| crystal | symmetry | system | experiment | functional | remark | E<sub>f</sub> [eV per atom] |
|---|---|---|---|---|---|---|
| ScAlGe | I4/mmm, No. 139 | - | - | r2SCAN | - | -0.63 |
| ZnSe | P6<sub>3</sub>/mmc, No. 194 | - | ZnSe (F-43m): formation enthalpy = -39.9 kcal/mol, or -0.865 eV/atom | r2SCAN+rVV10 | doubtful: it includes the strain energy of another functional's geometry | -0.52 |
| Ca<sub>3</sub>CTe | Pm-3m, No. 221 | - | - | r2SCAN+rVV10 | - | -0.71 |
| Rh3Ga3Ge4 | R-3m | - | - | r2SCAN | - | -0.35 |
| Ca<sub>3</sub>Mn<sub>2</sub>CoSi<sub>3</sub> | C2/m, No. 12 | - | - | r2SCAN | - | -0.46 |
| RbNa<sub>2</sub>AuS<sub>2</sub> | C2/m, No. 12 | - | - | HSE06 | - | -1.02 |
| CdCl2-type CdBr2 | R-3m | - | formation enthalpy = -317.2 kJ/mol (298 K) | PBE+D3(BJ) | - | -1.08 |
| HoWB4 | Cmmm | - | - | PBE | - | -0.60 |
| chalcopyrite CuGaTe2 | I-42d | - | formation enthalpy = -168.2 kJ/mol | HSE06+D3 | - | -0.34 |
| GdMgTl | P63/mmc | - | - | PBE | - | -0.31 |
| LiCr<sub>2</sub>F<sub>6</sub> | Cccm, No. 66 | - | - | r2SCAN+U | - | -2.87 |
| Cu2ZrSeI4 | I4 | - | - | r2SCAN+rVV10 | - | -0.60 |
| ZrSn<sub>2</sub>F<sub>8</sub> | C2, No. 5 | - | - | rev-vdW-DF2 | - | -3.03 |
| Ga2AlP2As | I-4m2 | - | - | LDA | - | -0.43 |
| K<sub>2</sub>CrCl<sub>4</sub> | P2<sub>1</sub>/c, No. 14 | - | K2CrCl4 (phase not stated): formation enthalpy = -303.6 kcal/mol | r2SCAN+rVV10 | - | -1.96 |
| NaInTeSe | Fmmm | - | - | r2SCAN+rVV10 | - | -0.84 |
| MgHg<sub>2</sub>Te<sub>3</sub> | P3m1, No. 156 | - | - | LDA | - | -0.38 |
| NbBeB | P-6m2, No. 187 | - | - | r2SCAN | - | -0.71 |
| scheelite-type ErVO<sub>4</sub> | - | - | - | r2SCAN | - | -3.30 |
| KMnVO<sub>4</sub> | Cmcm, No. 63 | - | - | r2SCAN+U | - | -2.29 |
| GePdSi | P4/nmm, No. 129 | - | - | PBEsol | - | 0.00 |
| InGaTe<sub>2</sub> | R3m, No. 160 | - | - | PBE+D3(BJ) | - | -0.27 |
| Ni<sub>3</sub>AuAs<sub>2</sub>Se<sub>2</sub> | P-3m1, No. 164 | - | - | r2SCAN | - | -0.15 |
| LiYSi | P-62m, No. 189 | - | - | r2SCAN | - | -0.67 |
| GdPaPt<sub>2</sub> | Pmmn, No. 59 | - | - | r2SCAN | - | -0.99 |
| MgCrMoO<sub>4</sub> | Imma, No. 74 | - | - | r2SCAN+U | - | -2.42 |
| VRuSi | F-43m, No. 216 | - | - | MACE-MPA-0 (machine-learned potential) | - | -0.36 |
| MoRe<sub>3</sub>Co<sub>2</sub>P<sub>3</sub> | Amm2, No. 38 | spin-paired calculation | - | r2SCAN | - | -0.30 |
| LaO | R-3m, No. 166 | - | - | PBE | - | -2.72 |
| HfPdGe | P6<sub>3</sub>mc, No. 186 | - | - | r2SCAN | - | -0.78 |
| Ba<sub>3</sub>Al<sub>4</sub>Ge<sub>4</sub> | Immm, No. 71 | - | - | r2SCAN | - | -0.32 |
| Y<sub>2</sub>MgZnPb<sub>2</sub> | Immm, No. 71 | spin-paired calculation | - | r2SCAN | - | -0.51 |